zircon dysprosium vanadate / DFT (r2SCAN) / electron effective mass m* 1.20 m_e
CoMn₂O₂₄P₆Ti₃ in P1 / r²SCAN+U / volume dependence of the magnetic moment, ∂ln m/∂ln V 0.00 / bulk modulus 128 GPa